First-principles data

double perovskite Sr₂InTaO₆, missing In atom (V_In)
functional: r2SCAN with HSE06 band edges
no. of unpaired electrons for defect charge +3: 0.00
no. of unpaired electrons for defect charge +1: 0.00
no. of unpaired electrons for defect charge -2: 1
no. of unpaired electrons for defect charge -3: 0.00

Sr3SnAs4 (Pnma), C on As's site, site 8d at 0.13 0.53 0.96
functional: r2SCAN+rVV10 with HSE06 band edges
no. of unpaired electrons for defect charge +1: 0.00
no. of unpaired electrons for defect charge 0: 1
no. of unpaired electrons for defect charge -1: 0.00

Sr₃P₆O₆N₈ (#147), O self-interstitial (Oᵢ)
functional: r2SCAN with HSE06 band edges
no. of unpaired electrons for defect charge +2: 0.00
no. of unpaired electrons for defect charge +1: 1
no. of unpaired electrons for defect charge -1: 1
no. of unpaired electrons for defect charge -2: 0.00

hexagonal yttrium oxysulfide (#164), Mg on the Y site (Mg_Y)
functional: r2SCAN with HSE06 band edges
remark: further charges may be stable
no. of unpaired electrons for defect charge 0: 1
no. of unpaired electrons for defect charge -1: 0.00